Simulation summary

Within DFT (r2SCAN), Pr$_3$Si$_2$ (No. 127) is found to have an interband ε2 (3 eV) of 11 and an interband ε2 (5 eV) of 10.

Within DFT (r2SCAN), Sc3ZrS4 (P2/c) is found to have an interband ε2 (3 eV) of 1.4 and an interband ε2 (5 eV) of 4.6.

SrPdAuGa$_2$ (No. 129) was studied in DFT (r2SCAN), where its interband ε2 (3 eV) equals 4.1 and its interband ε2 (5 eV) equals 4.8.

Within DFT (r2SCAN), La$_2$Cu$_2$Zn (No. 65) is found to have an interband ε2 (3 eV) of 7.8 and an interband ε2 (5 eV) of 6.3.

magnesium metal (No. 194) was studied in DFT (r2SCAN), where its interband ε2 (0.5 eV) equals 112, its interband ε2 (0.75 eV) equals 168, its interband ε2 (1 eV) equals 50, its interband ε2 (1.25 eV) equals 22, its interband ε2 (1.5 eV) equals 13 and its interband ε2 (2 eV) equals 7.0.

Within r2SCAN+rVV10, SrCa2LaTe4 (P2/m) is found to have an interband ε2 (0.5 eV) of 0.11, an interband ε2 (0.75 eV) of 0.80, an interband ε2 (1 eV) of 1.1, an interband ε2 (1.25 eV) of 1.5, an interband ε2 (1.5 eV) of 1.1 and an interband ε2 (2 eV) of 0.46.

Within DFT (r2SCAN), BaZn$_9$Al$_4$ (No. 140) is found to have an interband ε2 (0.5 eV) of 163, an interband ε2 (0.75 eV) of 111, an interband ε2 (1 eV) of 86, an interband ε2 (1.25 eV) of 55, an interband ε2 (1.5 eV) of 37 and an interband ε2 (2 eV) of 26.

Within DFT (r2SCAN), Zr$_3$Ga$_7$ (No. 12) is found to have an interband ε2 (0.5 eV) of 48, an interband ε2 (0.75 eV) of 42, an interband ε2 (1 eV) of 44, an interband ε2 (1.25 eV) of 32, an interband ε2 (1.5 eV) of 27 and an interband ε2 (2 eV) of 25.